Computed values

Task: estimate the WC result for ScHfCo4 (F-43m, no. 216).
Answer: cell volume V (24 atoms) 310.9 Å³ and volume per atom 12.95 Å³

Q: What does r2SCAN+U give for LaCo2AlO5 (Cc, no. 9)?
A: The unit cell volume (Z = 12) is 1158 Å³.